We ran r2SCAN+rVV10 on CePa₃Se₈ [R3̄m, #166] and found that its E_hull is 46 meV atom⁻¹, its cohesive energy of the solid is 5.56 eV per atom, its density of states at the Fermi energy is 0.46 per eV per atom, its band-structure Sommerfeld coefficient γ_band is 13.0 mJ/(mol K²), its density is 7.53 g/cm^3 and its ΔHf (incl. SOC) is -1.674 eV per atom.
We ran r2SCAN+rVV10 on a-SiLaAlOxNy (Si:La:Al = 56:36:8, O:N = 85:15) (remark: a learned potential made the glass) and found that its lattice vibrational entropy at 300 K is 2.12 k_B per atom and its E_ZPE is 86.3 meV atom⁻¹.
When spinel CuRh₂S₄ is calculated with DFT-r2SCAN, the CV,m at 50 K is 28.7 J/(mol K), the CV,m at 100 K is 79.1 J/(mol K), the CV,m at 200 K is 135.8 J/(mol K), the CV,m at 298 K is 154.7 J/(mol K), the CV,m at 600 K is 169.4 J/(mol K) and the CV,m at 1000 K is 172.9 J/(mol K).
Measurements on Lu (P63/mmc) find a cohesive energy of 428 kJ/mol (atomization enthalpy at 0 K) and a Sommerfeld coefficient of 8.194 mJ/(mol K²). Measurements on Lu (hcp, P63/mmc) find a density of 9.84 g/cm³. When Lu [R3̄m, #166] is calculated with DFT-r2SCAN, the E_hull is 14 meV atom⁻¹, the cohesive energy of the solid is 4.32 eV per atom, the density of states at the Fermi energy is 0.69 per eV per atom, the band-structure Sommerfeld coefficient γ_band is 1.63 mJ/(mol K²) and the density is 10 g/cm^3.
We ran DFT-r2SCAN on Sr2CuF6 [Cmce] and found that its vibrational entropy at 50 K is 21.6 J/(mol K), its vibrational entropy at 100 K is 72.0 J/(mol K), its vibrational entropy at 200 K is 171.0 J/(mol K), its vibrational entropy at 298 K is 245.7 J/(mol K), its vibrational entropy at 600 K is 392.4 J/(mol K) and its vibrational entropy at 1000 K is 504.0 J/(mol K).
When K₃Tm(PO₄)₂ [P2₁/m, #11] is calculated with DFT-r2SCAN, the vibrational entropy at 50 K is 22 J/(mol K), the vibrational entropy at 100 K is 87 J/(mol K), the vibrational entropy at 200 K is 206 J/(mol K), the vibrational entropy at 298 K is 297 J/(mol K), the vibrational entropy at 600 K is 496 J/(mol K) and the vibrational entropy at 1000 K is 661 J/(mol K).
We ran DFT-r2SCAN on Ba₈MgZn₂ [C2/m, #12] and found that its E_hull is 47 meV atom⁻¹, its cohesive energy of the solid is 1.95 eV per atom, its density of states at the Fermi energy is 0.90 per eV per atom, its band-structure Sommerfeld coefficient γ_band is 23.3 mJ/(mol K²) and its density is 4.02 g/cm^3.
When Ag₂HgGeTeS₃ [Cm, #8] is calculated with r2SCAN+rVV10, harmonic, the maximum phonon frequency (r2SCAN) is 387 cm⁻¹, the harmonic vibrational entropy at 298 K from r2SCAN is 332.8 J/(mol K), the most negative vibrational frequency with the r2SCAN meta-GGA (0 if all frequencies are real) is 0 cm⁻¹, the 1D u_rms(Ge) at 0 K (r2SCAN) is 0.0436 Å, the average vibrational frequency of Ge (r2SCAN) is 195 cm⁻¹ and the germanium mean force constant ⟨F⟩ calculated with r2SCAN is 214 N/m.
We ran DFT-r2SCAN on GdNi₉In₂ [P4/mbm, #127] and found that its E_hull is 5 meV atom⁻¹, its cohesive energy of the solid is 4.43 eV per atom, its density of states at the Fermi energy is 0.77 per eV per atom, its band-structure Sommerfeld coefficient γ_band is 21.7 mJ/(mol K²) and its density is 9.42 g/cm^3.
When MnW₃B₈ [Pm, #6] is calculated with PBEsol+DMFT, the Sommerfeld parameter γ is 18.74 mJ/(mol K²).
We ran DFT-r2SCAN on CoRh [P4/mmm, #123] and found that its E_hull is 48 meV atom⁻¹, its cohesive energy of the solid is 5.06 eV per atom, its density of states at the Fermi energy is 0.80 per eV per atom, its band-structure Sommerfeld coefficient γ_band is 3.76 mJ/(mol K²) and its density is 10.55 g/cm^3.
We ran DFT-r2SCAN on ZnVSF5 [P-1] and found that its E_hull is 110 meV atom⁻¹, its cohesive energy of the solid is 4.19 eV per atom, its density of states at the Fermi energy is 0.15 per eV per atom, its band-structure Sommerfeld coefficient γ_band is 2.80 mJ/(mol K²) and its density is 2.57 g/cm^3.
When Ca2NiPd3Sn4 [P-4m2] is calculated with DFT-r2SCAN, the E_hull is 47 meV atom⁻¹, the cohesive energy of the solid is 4.02 eV per atom, the density of states at the Fermi energy is 0.47 per eV per atom, the band-structure Sommerfeld coefficient γ_band is 11.1 mJ/(mol K²), the density is 7.12 g/cm^3 and the ΔHf (incl. SOC) is -0.602 eV per atom.
We ran DFT-r2SCAN on BaAu₃Ga₄ [P4/mmm, #123] and found that its E_hull is 0.0 meV atom⁻¹, its cohesive energy of the solid is 3.44 eV per atom, its density of states at the Fermi energy is 0.37 per eV per atom, its band-structure Sommerfeld coefficient γ_band is 6.88 mJ/(mol K²), its density is 9.70 g/cm^3 and its ΔHf (incl. SOC) is -0.507 eV per atom.
We ran DFT-r2SCAN on Mg₂Rh [I4/mmm, #139] and found that its E_hull is 0.0 meV atom⁻¹, its cohesive energy of the solid is 3.38 eV per atom, its density of states at the Fermi energy is 0.30 per eV per atom, its band-structure Sommerfeld coefficient γ_band is 2.10 mJ/(mol K²) and its density is 4.97 g/cm^3.
When ScAgS2 [P-421m] is calculated with DFT-r2SCAN, the S at 298.15 K is 132.92 J/(mol K).
We ran PBEsol+DMFT on ZrGa2-type TiAl₂ (biaxially strained by -2% in the (100) plane) and found that its Sommerfeld parameter γ is 3.504 mJ/(mol K²).
When MgCoB₄ [Pbam, #55] is calculated with DFT-r2SCAN, the E_hull is 0.0 meV atom⁻¹, the cohesive energy of the solid is 5.44 eV per atom, the density of states at the Fermi energy is 0.12 per eV per atom, the band-structure Sommerfeld coefficient γ_band is 1.68 mJ/(mol K²) and the density is 4.17 g/cm^3.
When ZrRuIrGa [F-43m] is calculated with DFT-r2SCAN, the CV,m at 50 K is 23.6 J/(mol K), the CV,m at 100 K is 62.0 J/(mol K), the CV,m at 200 K is 87.6 J/(mol K), the CV,m at 298 K is 94.0 J/(mol K), the CV,m at 600 K is 98.4 J/(mol K) and the CV,m at 1000 K is 99.2 J/(mol K).
When CaZn₂Si₂O₇·H₂O [Aea2, #41] is calculated with DFT-r2SCAN, the CV,m at 50 K is 36 J/(mol K), the CV,m at 100 K is 100 J/(mol K), the CV,m at 200 K is 188 J/(mol K), the CV,m at 298 K is 242 J/(mol K), the CV,m at 600 K is 314 J/(mol K) and the CV,m at 1000 K is 342 J/(mol K).
We ran DFT-r2SCAN on K₂NaMgF₆ [Fm3̄m, #225] and found that its E_hull is 64 meV atom⁻¹, its cohesive energy of the solid is 3.91 eV per atom, its density of states at the Fermi energy is 0.81 per eV per atom, its band-structure Sommerfeld coefficient γ_band is 19.1 mJ/(mol K²) and its density is 2.78 g/cm^3.
We ran DFT-r2SCAN on MoPt12Al3 [P4/mmm] and found that its E_hull is 20 meV atom⁻¹, its cohesive energy of the solid is 5.90 eV per atom, its density of states at the Fermi energy is 0.52 per eV per atom, its band-structure Sommerfeld coefficient γ_band is 19.5 mJ/(mol K²), its density is 17.55 g/cm^3 and its ΔHf (incl. SOC) is -0.590 eV per atom.
When Sc₄Ir₂PdGa [R3̄m, #166] is calculated with DFT-r2SCAN, the E_hull is 27 meV atom⁻¹, the cohesive energy of the solid is 5.61 eV per atom, the density of states at the Fermi energy is 0.52 per eV per atom, the band-structure Sommerfeld coefficient γ_band is 9.84 mJ/(mol K²), the density is 8.84 g/cm^3 and the ΔHf (incl. SOC) is -0.935 eV per atom.
When Ta2V3Si [P63/mmc] is calculated with DFT-r2SCAN, the E_hull is 36 meV atom⁻¹, the cohesive energy of the solid is 6.14 eV per atom, the density of states at the Fermi energy is 0.90 per eV per atom, the band-structure Sommerfeld coefficient γ_band is 12.78 mJ/(mol K²), the density is 10.32 g/cm^3 and the ΔHf (incl. SOC) is -0.377 eV per atom.